compound & symmetry & case & theory & remark & result \\
\hline
CrB-type CaSi & - & - & r2SCAN & - & wavelength of the reflectance dip 410 nm; reflectance at the local minimum of the reflection spectrum 37 % \\
monoclinic Ti$_{2}$V$_{2}$N$_{3}$ & C2/m & - & r2SCAN & - & bulk elastic modulus 232 GPa \\
SrCa2F6 & I4/mmm & holes & HSE06+SOC & - & max. power factor/τ (T = 300 K) 35 ×10¹⁰ W/(m K² s); max. power factor/τ (T = 600 K) 52 ×10¹⁰ W/(m K² s); max. power factor/τ (T = 900 K) 57 ×10¹⁰ W/(m K² s) \\
Hg6SeTe5 & P3m1 & on the lattice of Cd6SeTe5 & r2SCAN & - & average nearest-neighbour interatomic distance 2.794 Å; ⟨d⟩ from the Hg site to its 4 NNs 2.811 Å \\
ZnC2S2O6F6 & R-3 & - & r2SCAN+rVV10 & - & Zn phonon band center 169 cm⁻¹; C phonon band center 968 cm⁻¹; S phonon band center 679 cm⁻¹; O phonon band center 515 cm⁻¹; F phonon band center 378 cm⁻¹ \\
tetragonal NiPdAg & P4/nmm & - & r2SCAN & - & ⟨ε$_{2}$^inter⟩ (800–2500 nm) 39 \\
BiSb3Te6 & Cm & Pm on Bi's site, in the growth that favours it most & r2SCAN+rVV10 with HSE06 band edges & - & formation energy for E$_{F}$ in the middle of the band gap 0.75 eV \\
K2LiAlH6 & R-3m & interstitial Li, in equilibrium with the phases into which the crystal would decompose & r2SCAN with HSE06 band edges & - & formation energy for E$_{F}$ in the middle of the band gap 0.84 eV \\
BiNb3(PO4)6 & R3 & - & r2SCAN & - & maximum squared thickness-shear coupling factor 0.3 %; maximum e$_{31}$,f 0.22 C m⁻²; maximum piezoelectric energy-harvesting figure of merit (FOM) 0.45 GPa \\
rhombohedral KLiAgAs & R3m & - & r2SCAN & - & density 3.766 g/cm3; average nearest-neighbour interatomic distance 2.745 Å; lattice parameter along the a axis 4.527 Å; lattice parameter c 17.06 Å; ⟨d⟩ from the Ag site to its 6 NNs 2.662 Å \\
monoclinic LiAlAs$_{2}$O$_{7}$ & C2 & - & r2SCAN & - & O 2p orbital occupancy per atom 5.0; occupied O 2p band center relative to the valence band maximum -2.47 eV \\
monoclinic Ba$_{2}$Ti$_{3}$O$_{8}$ & C2/m & valence-band holes & r2SCAN+SOC & - & max. power factor/τ (T = 300 K) 16 ×10¹⁰ W/(m K² s); max. power factor/τ (T = 600 K) 29 ×10¹⁰ W/(m K² s); max. power factor/τ (T = 900 K) 34 ×10¹⁰ W/(m K² s) \\
Ca4NiAu7 & Pm & (102) surface, no spin & r2SCAN & - & surface energy σ 0.89 J/m2 \\
monolayer GeS/W(100) & - & - & r2SCAN+rVV10 with HSE06 band edges & the sheet didn't stay whole; this method failed a lab check: a barrier's change between two contacts, against spectra & n-type Schottky barrier height 1.029 eV; p-type Schottky barrier height 1.37 eV \\
CoNi3Ga4 & I4/mmm & - & r2SCAN & - & V/N 11.9 A^3/atom \\
Cu3Ni & Fm-3m & - & OFR2 & - & density of states within about 0.2 eV of the Fermi energy 0.410 states/eV per atom; avg. Fermi velocity v$_{F}$ 5.933 10⁵ m/s \\